First-principles data

Q: What does diffusion Monte Carlo on cohesion (with LDA's fixed nodes) give for B2AsP (space group I-42d)?
A: The diffusion Monte Carlo cohesive energy is 4.92 eV atom⁻¹.

Q: What does r2SCAN-L give for LaPt₂Ge₂ (space group I4/mmm) (remark: doubtful: it includes the strain energy of another functional's geometry)?
A: The formation energy per atom is -0.85 eV atom⁻¹.

Q: What does r²SCAN give for HfCu₃ (space group Pmmn)?
A: The a-axis lattice constant is 4.399 angstrom, the cell length b is 5.586 angstrom, the c-axis length is 4.518 angstrom, the volumetric mass density is 11.04 g/cc, the average nearest-neighbour interatomic distance is 2.544 angstrom and the mean separation ⟨d⟩ between copper and its 12 closest neighbors is 2.696 angstrom.

Task: estimate the r²SCAN result for Ga₄AlP₂Bi₃ (space group Cm).
Answer: average volume per atom 26.7 Å^3/atom